YSc4Mg (space group P4/mmm) was studied in r²SCAN, where its crystallographic density Dx equals 3.13 g/cc.

Within HISS, VWO₄(100) surface (space group P-42₁m, No. 113) (9.4 Å thick) is found to have a surface ionization energy of 5.80 eV.

Within r²SCAN, Pb₃SnCo₂ (space group Fmm2, No. 42) is found to have a density of states within about 0.4 eV of the Fermi energy of 0.752 states/eV per atom and a highest Gamma-point phonon wavenumber of the calculated cell of 165.7 cm^-1.

Within r²SCAN, amorphous Ni70W30 (remark: a learned potential made the glass; some cells are partly ordered) is found to have a 300 K resistivity by the Kubo-Greenwood (KG) method of 139 μΩ cm.

Within r2SCAN+D3(BJ), Hf₃Te₂ (space group I4/mmm, No. 139) (ε_biax = +0.75% in the (001) plane) is found to have a frequency of the lowest Γ-point optical mode (negative values denote imaginary frequencies) of 58.84 cm^-1.

HfHTeCl (space group R3m) was studied in r2SCAN+rVV10, where its layer strain upon isolation from the bulk equals 0.0 %, its bulk layer spacing d equals 7.00 Å and its shortest distance between atoms in adjacent layers equals 3.93 Å.

Within r²SCAN, ordered Ag₃Ga₀.₅Al₀.₅ (space group R-3, No. 148) is found to have an unscreened Drude plasma energy of 6.09 eV, a lowest principal unscreened plasma frequency of 5.85 eV, a negative of the ratio of the real to the imaginary part of the permittivity at 633 nm of 1.2, an αs (opaque sample) of 23 %, a fraction of daylight transmitted by a 10-nm-thick film of 28 % and a spectral width of the hyperbolic regime of 0.00 eV.

Within HSE06 + SOC, Ca3HfZr2N6 (space group C2/m) is found to have an intrinsic electron or hole concentration at 900 K of 1.3e+16 per cm³.

SrSb2 (space group Cmm2) was studied in r2SCAN+rVV10, where its real dielectric function ε1(633 nm) equals 8.1 and its absorptive part ε2 of the complex permittivity for 633 nm light equals 19.

MoO₃·H₂O (space group P-1, No. 2) was studied in HSE06, where its calculated direct band gap equals 4.75 eV and its calculated energy gap including spin-orbit interaction equals 4.67 eV.

Zn₃Ni₂Sc (space group P6/mmm, No. 191) was studied in r²SCAN, where its occupation n_3d per Sc atom equals 2.0, its occupied Sc 3d band center relative to the Fermi level equals -1.87 eV, its occupation n_3d per Ni atom equals 9.0, its occupied Ni 3d band center relative to the Fermi level equals -1.77 eV, its occupation n_3d per Zn atom equals 10 and its occupied Zn 3d band center relative to the Fermi level equals -7.56 eV.

Within r²SCAN, InLa₆Si₂ (space group Immm, No. 71) is found to have a spontaneous magnetization of 0.030 T and a P(EF) of 6 %.

La4Au (space group I4/m) was studied in r²SCAN, where its ħω_p equals 2.90 eV, its rms Fermi velocity ⟨v_F²⟩^(1/2) equals 3.16 ×10⁵ m/s, its bulk resistivity × electron mean free path equals 20.0 ×10⁻¹⁶ Ω m², its smallest intraband plasma frequency equals 2.86 eV, its max. plasma freq. equals 2.96 eV and its ρλ product along the best axis equals 18.8 ×10⁻¹⁶ Ω m².

EuLu2O4 (space group Pnma) was studied in r²SCAN, where its stiffness matrix element C11 equals 196 GPa, its stiffness matrix element C12 equals 77.6 GPa, its stiffness matrix element C13 equals 72.7 GPa, its stiffness matrix element C22 equals 301 GPa, its stiffness matrix element C23 equals 94.4 GPa and its stiffness matrix element C33 equals 254 GPa.

Within HSE06, LuS₂H (space group Cmc2₁, No. 36) is found to have a calculated E_gap of 3.03 eV.

Within r²SCAN, Sc₆Si (space group R-3, No. 148) is found to have a calculated E_gap of 0.00 eV.